First-principles data

1. monoclinic Ca<sub>3</sub>Ga<sub>2</sub>Ge<sub>4</sub> (C2/m): r²SCAN unscreened Drude plasma energy 1.55 eV, smallest principal value of unscreened ħω_p 0.69 eV, position of the lowest plasmon resonance 14.08 eV, absorptance averaged over the solar spectrum in the opaque limit 50 %, daylight transmission at 10 nm thickness 19 %, energy width ΔE of the hyperbolic window 0.00 eV